First-principles data

## KLiZnO2 in C2/m
HSE06 hybrid DFT results
electronic dielectric constant: 3.03
refractive index n: 1.74
birefringence Δn: 0.055
optical reflectivity at photon energies below Eg: 0.073
optical polarizability: 6.13 Å³ per formula unit

## Ag2ZnGeTe4 in I-4
r2SCAN and r2SCAN+rVV10 results
electronic dielectric constant: 11.8
ε_ion: 1.90
refractive index n: 3.43
birefringence Δn: 0.085
optical reflectivity at photon energies below Eg: 0.301
optical polarizability: 44.7 Å³ per formula unit

## Ag3VSe4 in P-43m
HSE06 hybrid DFT results
electronic dielectric constant: 5.49
refractive index n: 2.34
birefringence Δn: 0.000
optical reflectivity at photon energies below Eg: 0.161
optical polarizability: 32.3 Å³ per formula unit

## KLi4NbO5 in P-1
r2SCAN meta-GGA results
electronic dielectric constant: 3.23
ε_ion: 8.28
refractive index n: 1.80
birefringence Δn: 0.073
optical reflectivity at photon energies below Eg: 0.081
optical polarizability: 12.1 Å³ per formula unit